First-principles data

Pb substituting for As in Ba2As (space group I4/mmm) (1 in 10) was studied in PET-OMAD-S (machine-learned potential), where its substitution energy equals 1.31 eV. LaAg6Si2 (space group P4/mmm) was studied in HSE06, where its computed VBM–CBM gap equals 0.00 eV. Hf2MnFeRu4 (space group I4/mmm, No. 139) was studied in LDA, where its computed VBM–CBM gap equals 0.00 eV. Pm-3m TaIr3(111) on R-3 ZnPdF6(01-12) was studied in r2SCAN+rVV10, where its shortest film–substrate distance equals 1.87 Å and its potential step due to the interface dipole equals -2.22 eV. hexagonal diamond Si(10-11) (space group P63/mmc, No. 194) (4.4 Å film with H-terminated surfaces) was studied in LDA (remark: doubtful: it includes the strain energy of another functional's geometry), where its excess energy per unit surface area vs. the bulk and free H2 molecules equals 0.204 J/m2. Within HSE06, Ca2FeAl2Si4BO16 (space group P-1) is found to have a size of the largest magnetic moment inside any iron atomic sphere of 3.99 μB and a size of the largest magnetic moment inside any oxygen atomic sphere of 0.13 μB. SrTl3 (space group Pm-3m, No. 221) was studied in r²SCAN (remark: metallic, and in good metals electrons carry most of the heat), where its B/G equals 2.15, its longitudinal acoustic velocity equals 2.36 km s⁻¹, its shear wave velocity equals 1.27 km s⁻¹, its average elastic wave velocity vm equals 1.41 km s⁻¹, its TD equals 135 K and its theoretical minimum κL equals 0.28 W m-1 K-1. a film of zirconium monosilicide (111) on BaCu2O2(112) was studied in r2SCAN+rVV10 (remark: this method failed a lab check: work of separation), where its work of separation equals 2.13 J/m2.